With DFT-r2SCAN, we obtain for Cr3PdB3 (Cmcm) (remark: metallic, and in good metals electrons carry most of the heat) a bulk over shear modulus of 1.35, a longitudinal sound speed of 6.95 km/s, a transverse sound speed of 4.25 km/s, a mean sound speed of 4.69 km/s, a Debye temperature of 647 K and a minimum lattice thermal conductivity of 1.8 W/(m K).
With DFT-r2SCAN, we obtain for Tm6Co2Ga (Immm) an elastic constant (C11) of 115 GPa, an elastic constant (C12) of 39.0 GPa, an elastic constant (C13) of 42.7 GPa, an elastic constant (C22) of 109 GPa, an elastic constant (C23) of 33.5 GPa and an elastic constant (C33) of 113 GPa.